DFT results

Formula, Symmetry, Method, Result
Au5Eu, #191, PBEsol, unit cell volume 121.7 Å³; number of atoms in the cell 6; volume per atom 20.28 Å³
rock-salt lead(II) telluride, -, LDA, unit cell volume 257.8 Å³; number of formula units Z 4
indium monoselenide, #139, PBEsol, unit cell volume (Z = 4) 257.9 Å³; volume per atom 32.24 Å³
Sr2MnSnSe5, Cmc21, r2SCAN+rVV10, unit cell volume (Z = 4) 955.8 Å³; volume per atom 26.55 Å³